Q: What does DFT-r2SCAN give for CaLa2Ni4In2 in C2/m?
A: The electrons per atom (filled shells, La 5d) is 2.4, the band centre from the Fermi level (filled shells, La 5d) is -2.02 eV, the electrons per atom (filled shells, La 4f) is 0.2, the band centre from the Fermi level (filled shells, La 4f) is -1.45 eV, the electrons per atom (filled shells, Ni 3d) is 8.9 and the band centre from the Fermi level (filled shells, Ni 3d) is -1.64 eV.